Computed values

[r2SCAN+rVV10] C14H12N2O2 (space group Pc): mean Bader charge (C) = 0.26 e, mean Bader charge (H) = 0.11 e, mean Bader charge (O) = -1.21 e, mean Bader charge (N) = -1.31 e
[DFT (r2SCAN)] Ba-Rh-Bi compound BaRh6Bi4 (space group P-6m2): mean Bader charge (Ba) = 1.20 e, mean Bader charge (Rh) = -0.40 e, mean Bader charge (Bi) = 0.30 e
[DFT (r2SCAN)] Mg-Ta-Ru-Rh compound MgTaRuRh (space group F-43m): mean Bader charge (Mg) = 1.59 e, mean Bader charge (Ta) = 1.29 e, mean Bader charge (Ru) = -1.38 e, mean Bader charge (Rh) = -1.50 e
[r2SCAN+rVV10] Cs4AgBr3 (cesium silver bromide) (space group Cmmm): mean Bader charge (Cs) = 0.81 e, mean Bader charge (Ag) = -0.71 e, mean Bader charge (Br) = -0.84 e
[r2SCAN+rVV10] Ca3GeTe4 (space group Pmn21): mean Bader charge (Ca) = 1.47 e, mean Bader charge (Ge) = 0.49 e, mean Bader charge (Te) = -1.22 e
[r2SCAN+rVV10] Tl2Pb3CeSe6 (space group C2/m): mean Bader charge (Tl) = 0.52 e, mean Bader charge (Pb) = 0.95 e, mean Bader charge (Ce) = 1.82 e, mean Bader charge (Se) = -0.95 e
[r2SCAN+rVV10] As5FLa6 (space group C2/m): mean Bader charge (La) = 1.61 e, mean Bader charge (As) = -1.75 e, mean Bader charge (F) = -0.90 e
[r2SCAN+rVV10] FrAgPaS3 (space group Cmcm): mean Bader charge (Fr) = 0.83 e, mean Bader charge (Ag) = 0.28 e, mean Bader charge (Pa) = 2.21 e, mean Bader charge (S) = -1.10 e
[r2SCAN+U] Na2PuSnCl8 (sodium plutonium tin chloride) (space group P2/m): mean Bader charge (Na) = 0.89 e, mean Bader charge (Pu) = 2.08 e, mean Bader charge (Sn) = 1.70 e, mean Bader charge (Cl) = -0.70 e
[DFT (r2SCAN)] ZnUO4 (space group Cmmm): mean Bader charge (Zn) = 1.43 e, mean Bader charge (U) = 3.01 e, mean Bader charge (O) = -1.11 e
[r2SCAN+rVV10] C6H6ClN3 (space group P2_1/c): mean Bader charge (C) = 0.46 e, mean Bader charge (H) = 0.33 e, mean Bader charge (N) = -1.33 e, mean Bader charge (Cl) = -0.77 e
[DFT (r2SCAN)] Y-Pt-Zn compound YPt3Zn2 (space group P6/mmm): mean Bader charge (Y) = 1.89 e, mean Bader charge (Pt) = -0.90 e, mean Bader charge (Zn) = 0.40 e